Calculated properties

When MgGa₂GeN₄ (space group Pmm2) is calculated with r²SCAN, the cell volume is 92.97 Å³, the number of formula units Z is 1 and the volume per atom is 11.62 Å³.
We ran r²SCAN on FeRh₂Te₄ (space group P1̄) and found that its cell volume (7 atoms) is 158.4 Å³.